- La₃NTe₃ in Pnma: HSE total spin moment per formula unit 0.00 μB
- V₂RuAu in I4/mmm: r²SCAN total spin moment per formula unit 0.00 μB
- 312 MAX phase Ti₃GeC₂: AM05 total spin moment per formula unit 0.00 μB
- La₅Rh₃ in P4/ncc: r²SCAN total spin moment per formula unit 0.00 μB
- Na₃CuGe₄ in Pmmn: GGA-PBE total spin moment per formula unit 0.00 μB
- Ni2O(PO4) in I41/amd: r²SCAN+U total spin moment per formula unit 3.00 μB
- BN in P4₂/mnm: r²SCAN total spin moment per formula unit 0.00 μB
- Pt7Te13 in P3: r²SCAN+rVV10 total spin moment per formula unit 0.00 μB
- Ni₂FeSbO₆ in R3: r²SCAN total spin moment per formula unit 0.00 μB
- MnCo₄Al in Cmmm: r²SCAN total spin moment per formula unit 10.10 μB
- GaVO₄ in Cmcm: r²SCAN total spin moment per formula unit 0.00 μB
- double perovskite Ba₂InTaO₆: r²SCAN0 total spin moment per formula unit 0.00 μB